First-principles data

When Cs2PbBr4 (C2/m) is calculated with HSE06, the mean Cs-site bond distance (CN = 7) is 3.733 Å.